At the MS2 level, monoclinic Ag2GeIn2Se6 (Cc) shows a volume of the unit cell of 1159 Å³ and a number of formula units Z of 4.
According to r2SCAN meta-GGA, monoclinic GeTi7 (C2/m) has a cell volume V of 269.9 Å³, a number of formula units Z of 2 and a volume per atom of 16.87 Å³.
According to r2SCAN meta-GGA, orthorhombic InSbSe (Pnma) has a unit-cell volume of 371.0 Å³ and a number of atoms in the cell of 12.
According to optB88-vdW, orthorhombic Si2Te (Cmcm) has a unit-cell volume of 315.2 Å³ and a number of atoms in the cell of 12.
At the PET-OMat-S (machine-learned potential) level, hexagonal AgGdPb (P63/mmc) shows a conventional cell volume of 153.0 Å³ and a number of atoms in the cell of 6.
At the MACE-MPA-0+D3(BJ) (machine-learned potential) level, O2Ti(B) (C2/m) shows a volume of the conventional unit cell (24 atoms) of 290.3 Å³.
At the GGA-PBEsol level, Zn7HgSe6Te2 (Amm2) shows a unit-cell volume of 781.7 Å³ and a number of formula units Z of 2.
At the DFT-LDA level, NaCl-type SeSn shows a unit cell volume of 205.0 Å³ and a number of atoms in the cell of 8.
At the r2SCAN meta-GGA level, monoclinic CrFeSi2 (P21) shows a unit cell volume of 92.80 Å³, a number of formula units Z of 2 and a volume per atom of 11.60 Å³.
According to r2SCAN+rVV10, rhombohedral Cr3MnSe8 (R-3m) has a unit cell volume (hexagonal axes, Z = 3) of 755.9 Å³.
At the MACE-MPA-0+D3(BJ) (machine-learned potential) level, delta-AlHO2 (Pnnm) shows a cell volume V of 55.95 Å³, a number of formula units Z of 2 and a volume per atom of 6.993 Å³.
At the r2SCAN meta-GGA level, Ba2LaNbO6 (I4/m) shows a cell volume V of 323.5 Å³ and a number of formula units Z of 2.
At the r2SCAN+D3(BJ)+SOC level, C6H3F3 (C2/c) shows a unit cell volume of 513.9 Å³, a number of atoms in the cell of 48 and a volume per atom of 10.71 Å³.
According to MACE-MPA-0+D3(BJ) (machine-learned potential), monoclinic InSiTe3 (C2/m) has a unit cell volume (20 atoms) of 616.1 Å³ and a volume per atom of 30.81 Å³.
At the AM05 level, AgZnAsS4 (I-4) shows a unit-cell volume (Z = 2) of 298.1 Å³.
According to LAK, monoclinic KO8W2Yb has a unit cell volume (48 atoms) of 631.7 Å³ and a volume per atom of 13.16 Å³.
According to GGA-PBEsol, tetragonal HgO4PdSr2 (P4/mmm) has a cell volume (8 atoms) of 142.1 Å³.
At the MACE-MPA-0 (machine-learned potential) level, TaRuPt4 (F-43m) shows a conventional cell volume of 390.2 Å³ and a number of formula units Z of 4.
According to GGA-PBE, hexagonal B2Ba3O12Ti3 (P-62m) has a volume of the unit cell (20 atoms) of 261.4 Å³.
At the r2SCAN meta-GGA level, Tl3PO4 (P63) shows a unit cell volume of 320.3 Å³, a number of atoms in the cell of 16 and a volume per atom of 20.02 Å³.
According to rSCAN, cubic perovskite F3KZn has a unit-cell volume of 65.75 Å³ and a number of formula units Z of 1.
At the r2SCAN+rVV10+SOC level, fluorite-type SrCl2 (Fm-3m) shows a unit cell volume (12 atoms) of 335.8 Å³.
According to HSE06 hybrid DFT, Y2AgGe (Amm2) has a unit cell volume (8 atoms) of 194.6 Å³ and a volume per atom of 24.32 Å³.
According to r2SCAN meta-GGA, tetragonal Co4Si2Sr (P4/nmm) has a volume of the conventional unit cell of 222.0 Å³ and a number of formula units Z of 2.